Ga2TiZr2 in P4/mbm
functional: r2SCAN meta-GGA
distance to the convex hull: 4 meV per atom
E_coh per atom: 4.96 eV/atom
total density of states (TDOS) at E_F: 0.65 per eV per atom
Sommerfeld constant without mass enhancement: 7.60 mJ/(mol K²)
ρ: 6.46 g/cm3

Pt2RhTe6 in P-31m
functional: r²SCAN+rVV10
distance to the convex hull: 0.0 meV per atom
E_coh per atom: 4.14 eV/atom
total density of states (TDOS) at E_F: 0.17 per eV per atom
Sommerfeld constant without mass enhancement: 3.69 mJ/(mol K²)
ρ: 9.44 g/cm3
E_form (SOC): -0.442 eV/atom

Ga2PtRh2 in P-3m1
functional: r2SCAN meta-GGA
distance to the convex hull: 83 meV per atom
E_coh per atom: 4.99 eV/atom
total density of states (TDOS) at E_F: 0.42 per eV per atom
Sommerfeld constant without mass enhancement: 5.00 mJ/(mol K²)
ρ: 11.77 g/cm3
E_form (SOC): -0.522 eV/atom

amorphous HfO2-Al2O3-ZrO2-La2O3 (18.2 mol% ZrO2, 9.1 mol% Al2O3 and 4.5 mol% La2O3, balance HfO2)
functional: r²SCAN+rVV10
remark: a learned potential made the glass
phonon entropy S_ph (T = 300 K): 2.36 k_B per atom
vibrational zero-point energy: 69.5 meV per atom

Hf3In4Mg in Pmna
functional: r2SCAN meta-GGA
distance to the convex hull: 49 meV per atom
E_coh per atom: 4.01 eV/atom
total density of states (TDOS) at E_F: 0.49 per eV per atom
Sommerfeld constant without mass enhancement: 9.28 mJ/(mol K²)
ρ: 9.86 g/cm3
E_form (SOC): -0.210 eV/atom

H8Li3N4Na in I-4
functional: r2SCAN meta-GGA
vibrational contribution to the entropy at 50 K: 14 J/(mol K)
vibrational contribution to the entropy at 100 K: 51 J/(mol K)
vibrational contribution to the entropy at 200 K: 141 J/(mol K)
vibrational contribution to the entropy at 298 K: 222 J/(mol K)
vibrational contribution to the entropy at 600 K: 406 J/(mol K)
vibrational contribution to the entropy at 1000 K: 563 J/(mol K)

SYZr in P4/nmm
functional: r2SCAN meta-GGA
distance to the convex hull: 48 meV per atom
E_coh per atom: 5.72 eV/atom
total density of states (TDOS) at E_F: 0.43 per eV per atom
Sommerfeld constant without mass enhancement: 3.06 mJ/(mol K²)
ρ: 5.17 g/cm3

YbP5 in P21
functional: r2SCAN meta-GGA
distance to the convex hull: 0.0 meV per atom
E_coh per atom: 3.70 eV/atom
total density of states (TDOS) at E_F: 0.41 per eV per atom
Sommerfeld constant without mass enhancement: 5.82 mJ/(mol K²)
ρ: 4.54 g/cm3
E_form (SOC): -0.552 eV/atom

TeZr2 in Pnma, element: Te
functional: r²SCAN, harmonic
ω_upper/ω_lower of the lowest phonon gap (r2SCAN, 1 if none): 1
ZPVE (r²SCAN): 27.3 meV per atom
r2SCAN vibrational entropy at 298 K: 106.8 J/(mol K)
tellurium phonon band centre ω_av (r2SCAN): 140 cm⁻¹
average force constant of the Te atoms from the r2SCAN meta-GGA: 168 N/m
RMS displacement of Te along one axis at 0 K (r2SCAN): 0.0334 Å

Ca2MoO4 in Pbca
functional: r²SCAN+U
vibrational contribution to the entropy at 50 K: 6.3 J/(mol K)
vibrational contribution to the entropy at 100 K: 29.4 J/(mol K)
vibrational contribution to the entropy at 200 K: 88.2 J/(mol K)
vibrational contribution to the entropy at 298 K: 138.6 J/(mol K)
vibrational contribution to the entropy at 600 K: 246.4 J/(mol K)
vibrational contribution to the entropy at 1000 K: 332.5 J/(mol K)

CoIrSnZr in F-43m
functional: r2SCAN meta-GGA
distance to the convex hull: 35 meV per atom
E_coh per atom: 5.79 eV/atom
total density of states (TDOS) at E_F: 0.04 per eV per atom
Sommerfeld constant without mass enhancement: 0.32 mJ/(mol K²)
ρ: 11.49 g/cm3
E_form (SOC): -0.580 eV/atom

NbRuAl in Cmcm
functional: PBEsol+DMFT
electronic specific heat coefficient C_el/T: 3.495 mJ/(mol K²)

Co5Ir6Rh in Immm
functional: r2SCAN meta-GGA
distance to the convex hull: 70 meV per atom
E_coh per atom: 5.92 eV/atom
total density of states (TDOS) at E_F: 0.84 per eV per atom
Sommerfeld constant without mass enhancement: 23.6 mJ/(mol K²)
ρ: 16.61 g/cm3
E_form (SOC): 0.052 eV/atom

Ti3AuC2 in P63/mmc
functional: r2SCAN meta-GGA
distance to the convex hull: 2 meV per atom
E_coh per atom: 6.30 eV/atom
total density of states (TDOS) at E_F: 0.56 per eV per atom
Sommerfeld constant without mass enhancement: 7.98 mJ/(mol K²)
ρ: 7.98 g/cm3
E_form (SOC): -0.861 eV/atom

Ta3Ge in P42/n
functional: r2SCAN meta-GGA
vibrational contribution to the entropy at 50 K: 14.0 J/(mol K)
vibrational contribution to the entropy at 100 K: 48.0 J/(mol K)
vibrational contribution to the entropy at 200 K: 102.8 J/(mol K)
vibrational contribution to the entropy at 298 K: 139.2 J/(mol K)
vibrational contribution to the entropy at 600 K: 207.2 J/(mol K)
vibrational contribution to the entropy at 1000 K: 257.6 J/(mol K)

Co4GaV3 in Fmmm
functional: PBEsol+DMFT
electronic specific heat coefficient C_el/T: 81.84 mJ/(mol K²)